Simulation summary

Task: estimate the PBEsol+DMFT result for NaRhBr₆ [R3̄, no. 148].
Answer: Sommerfeld parameter γ 17.536 mJ/(mol K²)

Q: What does r²SCAN give for PdCuZn2 [Pmmn]?
A: The energy above the convex hull is 21 meV/atom, the cohesion energy is 3.07 eV per atom, the DOS(E_F) is 0.31 per eV per atom, the γ_band is 2.96 mJ/(mol K²) and the crystallographic density D_x is 9.40 g/cm³.

Q: What does r2SCAN, harmonic give for LaF3 [Pm-3n]?
A: The upper edge divided by lower edge of the lowest-frequency gap in the r2SCAN phonon spectrum (set to 1 without a gap) is 1, the phonon zero-point energy computed with the r2SCAN functional is 42.9 meV/atom and the phonon entropy at 298 K calculated with r2SCAN is 111.2 J/(mol K).
Experiment gives LaF3 (P-3c1) a standard entropy of 107 J/(mol K).

Q: What does r²SCAN give for Ta₂Mn₃Ru [P6₃/mmc, no. 194]?
A: The energy above the convex hull is 21 meV/atom, the cohesion energy is 5.50 eV per atom, the DOS(E_F) is 0.74 per eV per atom, the γ_band is 10.38 mJ/(mol K²), the crystallographic density D_x is 12.15 g/cm³ and the SOC-corrected formation energy is -0.186 eV per atom.

Q: What does PBEsol+DMFT give for Ni5Cu4 [I4/mmm]?
A: The Sommerfeld parameter γ is 45.729 mJ/(mol K²).

Q: What does r²SCAN give for Rh₃IrZn [C2/m, no. 12]?
A: The energy above the convex hull is 80 meV/atom, the cohesion energy is 5.09 eV per atom, the DOS(E_F) is 0.98 per eV per atom, the γ_band is 11.55 mJ/(mol K²), the crystallographic density D_x is 13.64 g/cm³ and the SOC-corrected formation energy is -0.115 eV per atom.

Task: estimate the r2SCAN+DMFT at 600 K with a fixed double counting result for Ti4MnAl3 [P4/mmm] (double counting: fixed, bands: r2scan, kelvin: 600).
Answer: minimum of the magnetic-ion character at the VBM and at the CBM (DMFT, 0 if gapless or if the gap is set by a wide band) 0.00 % and electronic heat capacity coefficient by DMFT 28.0 mJ/(mol K²)

Task: estimate the r2SCAN+rVV10 result for melt-quenched amorphous Si₀.₇₉Al₀.₁₁Zn₀.₁Ox (remark: a learned potential made the glass; the cells have voids).
Answer: S_vib at room temperature 1.79 k_B per atom and zero-point energy per atom 100 meV/atom

Task: estimate the PBEsol+DMFT result for Ti2IrAg [P4/mmm].
Answer: Sommerfeld parameter γ 13.360 mJ/(mol K²)

Q: What does r2SCAN+rVV10 give for SrTe₃ [P4/mmm, no. 123]?
A: The energy above the convex hull is 98 meV/atom, the cohesion energy is 3.29 eV per atom, the DOS(E_F) is 0.30 per eV per atom, the γ_band is 2.88 mJ/(mol K²), the crystallographic density D_x is 5.63 g/cm³ and the SOC-corrected formation energy is -0.922 eV per atom.

Q: What does r²SCAN give for Hf₂CoAl₃ [P6₃/mmc, no. 194]?
A: The energy above the convex hull is 0.0 meV/atom, the cohesion energy is 5.23 eV per atom, the DOS(E_F) is 0.50 per eV per atom, the γ_band is 7.02 mJ/(mol K²), the crystallographic density D_x is 8.53 g/cm³ and the SOC-corrected formation energy is -0.524 eV per atom.

Task: estimate the r²SCAN result for Ta₂MnB₂ [Immm, no. 71].
Answer: energy above the convex hull 42 meV/atom, cohesion energy 6.97 eV per atom, DOS(E_F) 0.45 per eV per atom, γ_band 5.25 mJ/(mol K²), crystallographic density D_x 12.87 g/cm³ and SOC-corrected formation energy -0.668 eV per atom